Calculated properties

DFT (r2SCAN) gives ordered Zr0.75Ti0.25Sb (R3, #146) a D(EF) with spin-orbit interaction of 0.47 per eV per atom.
DFT (r2SCAN) gives PtAuBi (F-43m, #216) a D(EF) with spin-orbit interaction of 0.42 per eV per atom.
DFT (r2SCAN) gives Ag3Au2In (C2/c, #15) a D(EF) with spin-orbit interaction of 0.31 per eV per atom.
DFT (r2SCAN) predicts that Nb2RhPt9 (P4/mmm, #123) has a D(EF) with spin-orbit interaction of 0.63 per eV per atom and a cohesive energy with SOC of 5.81 eV per atom.
DFT (r2SCAN) predicts that RuIrO4 (Cmmm, #65) has a D(EF) with spin-orbit interaction of 0.35 per eV per atom and a cohesive energy with SOC of 5.07 eV per atom.
DFT (r2SCAN) gives Ta5Nb6Pt (Immm, #71) a D(EF) with spin-orbit interaction of 0.92 per eV per atom and a cohesive energy with SOC of 6.88 eV per atom.
DFT (r2SCAN) gives TiIrGa5 (P4/mmm, #123) a D(EF) with spin-orbit interaction of 0.40 per eV per atom.
DFT (r2SCAN) predicts that YPtZn11 (C2/m) has a D(EF) with spin-orbit interaction of 0.32 per eV per atom and a cohesive energy with SOC of 2.27 eV per atom.
DFT (r2SCAN) predicts that La4Ge2Sb (I-42d) has a D(EF) with spin-orbit interaction of 0.83 per eV per atom.
DFT (r2SCAN) predicts that TiTa2Mn3 (P4/mmm, #123) has a D(EF) with spin-orbit interaction of 0.48 per eV per atom and a cohesive energy with SOC of 5.02 eV per atom.
DFT (r2SCAN) predicts that Mn2Au3 (C2/m, #12) has a D(EF) with spin-orbit interaction of 0.29 per eV per atom.
DFT (r2SCAN) gives Sr3Co4Sn4 (I-43m) a D(EF) with spin-orbit interaction of 0.47 per eV per atom.
DFT (r2SCAN) predicts that Nb3Mo3SnGe (R3, #146) has a D(EF) with spin-orbit interaction of 0.38 per eV per atom.
DFT (r2SCAN) gives CaScIrO6 (P-31c) a D(EF) with spin-orbit interaction of 0.47 per eV per atom and a cohesive energy with SOC of 5.37 eV per atom.
DFT (r2SCAN) gives Y4Ni3Au (Pmm2, #25) a D(EF) with spin-orbit interaction of 0.68 per eV per atom.
r2SCAN+rVV10 gives La8SnSb5 (I-4, #82) a D(EF) with spin-orbit interaction of 1.08 per eV per atom.
DFT (r2SCAN) gives Ba6PdPtAu (P-31c, #163) a D(EF) with spin-orbit interaction of 0.58 per eV per atom.
DFT (r2SCAN) gives SrPt2GaSi (P4/nmm, #129) a D(EF) with spin-orbit interaction of 0.52 per eV per atom.
DFT (r2SCAN) gives YbZr(PO4)2 (C2) a D(EF) with spin-orbit interaction of 0.64 per eV per atom.
DFT (r2SCAN) predicts that SrCuAu2 (R-3m, #166) has a D(EF) with spin-orbit interaction of 0.26 per eV per atom.
DFT (r2SCAN) predicts that CoPt3 (Pmm2, #25) has a D(EF) with spin-orbit interaction of 1.05 per eV per atom and a cohesive energy with SOC of 5.04 eV per atom.
r2SCAN+rVV10 predicts that La6Ge2SbTe3 (C2/m, #12) has a D(EF) with spin-orbit interaction of 0.23 per eV per atom.
DFT (r2SCAN) gives BaMgAu2Zn (I-4m2, #119) a D(EF) with spin-orbit interaction of 0.40 per eV per atom.
DFT (r2SCAN) gives Sc4Pt5 (P63/mcm, #193) a D(EF) with spin-orbit interaction of 0.48 per eV per atom and a cohesive energy with SOC of 5.80 eV per atom.